Computed values

Crystal; Symmetry; Functional; Result
Mg3La3CoPd2; P-62m, no. 189; r2SCAN+rVV10; unit cell volume (9 atoms) 207.2 Å³
TaCo; P4/nmm, no. 129; DFT (PBEsol); "unit cell volume 55.45 Å³; number of atoms in the cell 4; volume per atom 13.86 Å³"
AlInGaBAs4; Pm; r2SCAN+D3(BJ)-ATM; unit cell volume (8 atoms) 170.8 Å³
NaRbNbSe2; P3m1, no. 156; PET-OMat-S (machine-learned potential); "unit cell volume 142.9 Å³; number of formula units Z 1"
Ga2PAs; F-43m, no. 216; MACE-MPA-0 (machine-learned potential); "unit cell volume 1421 Å³; number of formula units Z 16; volume per atom 22.21 Å³"
Ti2FePdPt2Al2; P-4m2, no. 115; DFT (r2SCAN); "unit cell volume 116.0 Å³; number of formula units Z 1"
CeGa2; P6/mmm, no. 191; DFT (r2SCAN); "unit cell volume 67.92 Å³; number of atoms in the cell 3"
Ga5NSb4; Cm; DFT (r2SCAN); "unit cell volume 489.0 Å³; number of formula units Z 2; volume per atom 24.45 Å³"